First-principles data

Calculations on orthorhombic C2H6ClN5 [P212121] with r2SCAN+rVV10 yield an a-axis electron effective mass of 2.9 m₀ and a m_e*[010] of 43 m₀.
With r2SCAN+rVV10, we obtain for C12H12N2O4 [P-1] an effective mass of electrons at an angle of 14° to [111] of 3.9 m₀, an effective mass of electrons at an angle of 11° to [1−10] of 6.5 m₀ and an effective mass of electrons at an angle of 12° to [11−1] of 10 m₀.
Calculations on orthorhombic SrZnZr2N4 [Cmcm] with r2SCAN yield an a-axis electron effective mass of 0.32 m₀, a m_e*[010] of 0.77 m₀ and an electron mass parallel to the c-axis of 1.4 m₀.
With r2SCAN, we obtain for orthorhombic Er2ZrS5 [Pnma] a m_e*[010] of 0.51 m₀, an electron mass parallel to the c-axis of 1.1 m₀ and an a-axis electron effective mass of 1.8 m₀.
Calculations on orthorhombic Cd2PaNpO8 [Cmmm] with r2SCAN yield a m_e*[010] of 35 m₀.
Calculations on triclinic CoBO3 [P-1] with r2SCAN+U yield an effective mass of electrons at an angle of 2° to [1−1−1] of 21 m₀ and an effective mass of electrons at an angle of 9° to [01−1] of 44 m₀.
Calculations on BiCu2VO6 [P-1] with r2SCAN yield an electron effective mass along a direction 2° from [100] of 2.5 m₀, an effective mass of electrons at an angle of 2° to [01−1] of 6.5 m₀ and an effective mass of electrons at an angle of 25° to [111] of 40 m₀.
Calculations on As2Se3 [R-3m] with r2SCAN+rVV10 yield an electron effective mass in the ab plane of 0.12 m₀ and an electron mass parallel to the c-axis of 0.52 m₀. As measured, As2Se3 (phase not stated) has an electron mass of 0.36 m_e.